Computed values

- silicon diselenide [C222<sub>1</sub>, orthorhombic]: r²SCAN unit cell volume 689.6 Å³, number of formula units Z 8
- Hf<sub>3</sub>ScSb<sub>2</sub> [P-4m2, tetragonal]: PET-OMat-S (machine-learned potential) unit cell volume (Z = 1) 134.6 Å³, volume per atom 22.43 Å³
- Ca2OsH6 [Fm-3m]: r²SCAN unit cell volume (36 atoms) 375.1 Å³
- BaMgPdCd [R3m, rhombohedral]: MACE-MPA-0 (machine-learned potential) unit cell volume (hexagonal axes) 349.2 Å³, number of atoms in the cell 12
- SrMgZn<sub>11</sub> [C2/m, monoclinic]: r²SCAN unit cell volume (26 atoms) 428.5 Å³
- SrCrN<sub>2</sub> [P2<sub>1</sub>/c, monoclinic]: r²SCAN unit cell volume 237.6 Å³, number of formula units Z 4, volume per atom 14.85 Å³
- gold(I) chloride [Cmme, orthorhombic]: r2SCAN+rVV10 unit cell volume 195.1 Å³, number of atoms in the cell 8, volume per atom 24.39 Å³
- zincblende gallium arsenide [F-43m, cubic]: Tersoff (force field) unit cell volume (Z = 4) 180.6 Å³, volume per atom 22.58 Å³
- TiV<sub>2</sub>Mo<sub>6</sub> [C2/m, monoclinic]: r²SCAN unit cell volume (18 atoms) 271.4 Å³
- B1 magnesium sulfide: GGA-PBEsol unit cell volume (8 atoms) 138.9 Å³
- TaPd2P2 [P-3m1]: SevenNet-0 (machine-learned potential) unit cell volume 78.93 Å³, number of atoms in the cell 5
- Ba<sub>2</sub>Pd<sub>12</sub>Si<sub>7</sub> [P-6, hexagonal]: r²SCAN unit cell volume 349.9 Å³, number of atoms in the cell 21, volume per atom 16.66 Å³
- V<sub>3</sub>AsCl<sub>3</sub> [R-3m, rhombohedral]: r²SCAN unit cell volume (hexagonal axes, 21 atoms) 414.5 Å³
- BaCdPF [P4/nmm, tetragonal]: r²SCAN unit cell volume 181.7 Å³, number of formula units Z 2
- Ni2VCr3O8 [Cm]: PBE+U unit cell volume 304.9 Å³, number of atoms in the cell 28
- InSb<sub>2</sub>O<sub>4</sub>Br [P4/mmm, tetragonal]: r2SCAN+D4 unit cell volume (Z = 1) 124.6 Å³
- B<sub>5</sub>N<sub>4</sub>P [Imm2, orthorhombic]: GGA-PBEsol unit cell volume (Z = 2) 138.0 Å³, volume per atom 6.899 Å³
- CdPb3Se3Te [R3m]: LDA unit cell volume (hexagonal axes) 719.6 Å³, number of formula units Z 3
- Ba<sub>2</sub>BiO<sub>3</sub>I [R-3, rhombohedral]: r2SCAN+rVV10 unit cell volume (hexagonal axes, Z = 6) 1135 Å³, volume per atom 27.02 Å³
- uranium trisilicide [Pm-3m, cubic]: HSE unit cell volume 64.92 Å³, number of formula units Z 1, volume per atom 16.23 Å³
- Rh<sub>7</sub>Pt [Fm-3m, cubic]: GGA-PBEsol unit cell volume 438.0 Å³, number of atoms in the cell 32
- Rb2NaYF6 [Fm-3m]: GGA-PBE unit cell volume 731.2 Å³, number of atoms in the cell 40, volume per atom 18.28 Å³
- SrLa2Al2VO9 [I4/mmm]: HSE unit cell volume 657.0 Å³, number of formula units Z 4
- RuRhGa<sub>2</sub> [P4/mmm, tetragonal]: r²SCAN unit cell volume 53.91 Å³, number of formula units Z 1